Simulation summary

Compound  Symmetry  Functional  Result
VN3S2Br2  P-1  r2SCAN+rVV10  average Bader charge of V 1.89 e; average Bader charge of N -1.39 e; average Bader charge of S 1.65 e; average Bader charge of Br -0.51 e
Ba5Bi3Cl  I4/mcm  r2SCAN+rVV10  average Bader charge of Ba 1.28 e; average Bader charge of Bi -1.83 e; average Bader charge of Cl -0.88 e
Au2Pd3Mn  Cmmm, No. 65  r2SCAN  average Bader charge of Mn 0.94 e; average Bader charge of Pd -0.19 e; average Bader charge of Au -0.19 e
Ga3AgBa4  Pmm2, No. 25  r2SCAN  average Bader charge of Ba 1.06 e; average Bader charge of Ag -1.12 e; average Bader charge of Ga -1.04 e
PtCaP  Pmc21, No. 26  r2SCAN  average Bader charge of Ca 1.45 e; average Bader charge of Pt -0.79 e; average Bader charge of P -0.66 e